{"compound": "ZB GaAs", "system": "nearest-neighbor Ga_As–Ga_As pair", "method": "DFT-HSE06", "remark": "shallow levels aren't counted", "highest stable charge [e]": 2, "lowest stable charge [e]": -2}
{"compound": "beta-Ga₂O₃", "space_group": "C2/m, #12", "system": "nearest-neighbor In_Ga–N_O pair", "method": "DFT-HSE06", "remark": "In_Ga–N_O(+5) can rearrange into a lower defect; the host may rearrange around In_Ga–N_O(+5); In_Ga–N_O(+5) may not be converged; shallow levels aren't counted", "highest stable charge [e]": 5}
{"compound": "2H-AlN", "system": "nearest-neighbor Hf_Al–S_N pair", "method": "DFT-HSE06", "remark": "shallow levels aren't counted", "highest stable charge [e]": 2, "lowest stable charge [e]": 0}
{"compound": "Cu₂O", "space_group": "Pn3̄m, #224", "system": "nearest-neighbor N_O–N_O pair", "method": "DFT-HSE06", "remark": "shallow levels aren't counted", "highest stable charge [e]": 1, "lowest stable charge [e]": -2}
{"compound": "h-BN", "system": "V_N", "method": "DFT-HSE06", "remark": "shallow levels aren't counted", "highest stable charge [e]": 1, "lowest stable charge [e]": -1}
{"compound": "wurtzite GaN", "space_group": "P6₃mc, #186", "system": "nearest-neighbor Ca_Ga–Ca_Ga pair", "method": "DFT-HSE06", "remark": "the host may rearrange around Ca_Ga–Ca_Ga(+1); shallow levels aren't counted", "highest stable charge [e]": 1}
{"compound": "zinc-blende InP", "space_group": "F4̄3m, #216", "system": "nearest-neighbor O_P–O_P pair", "method": "DFT-HSE06", "remark": "shallow levels aren't counted", "highest stable charge [e]": 2, "lowest stable charge [e]": 0}
{"compound": "2H-WSe₂", "system": "nearest-neighbor Cl_Se–V_W pair", "method": "DFT-HSE06", "remark": "shallow levels aren't counted", "highest stable charge [e]": 0, "lowest stable charge [e]": -2}
{"compound": "α-quartz SiO2", "space_group": "P3221", "system": "Ga on Si's site next to N on O's site", "method": "DFT-HSE06", "remark": "the host may rearrange around Ga_Si–N_O(+3); Ga_Si–N_O(+3) may not be converged; shallow levels aren't counted", "highest stable charge [e]": 3}
{"compound": "diamond-cubic Ge", "system": "Fᵢ", "method": "DFT-HSE06", "remark": "shallow levels aren't counted", "highest stable charge [e]": 1, "lowest stable charge [e]": -1}
{"compound": "Si-I", "system": "nearest-neighbor Sb_Si–Cᵢ pair", "method": "DFT-HSE06", "remark": "shallow levels aren't counted", "highest stable charge [e]": 2, "lowest stable charge [e]": -1}
{"compound": "beta-Si₃N₄", "system": "nearest-neighbor Al_Si–Hf_Si pair", "method": "DFT-HSE06", "remark": "shallow levels aren't counted", "highest stable charge [e]": 0}
{"compound": "baddeleyite-type HfO₂", "system": "nearest-neighbor Ba_Hf–F_O pair", "method": "DFT-HSE06", "remark": "the host may rearrange around Ba_Hf–F_O(+2); a lower state of Ba_Hf–F_O(+2) may be missing; shallow levels aren't counted", "highest stable charge [e]": 2}
{"compound": "4H-SiC", "space_group": "P63mc", "system": "S on C's site next to Si on C's site", "method": "DFT-HSE06", "remark": "shallow levels aren't counted", "highest stable charge [e]": 2, "lowest stable charge [e]": 0}